DFT results

monoclinic AlGa2P2Sb [Cm], -1% biaxial strain in the (100) plane by PBEsol → lowest optical phonon at the zone centre (negative if imaginary) 68.06 cm⁻¹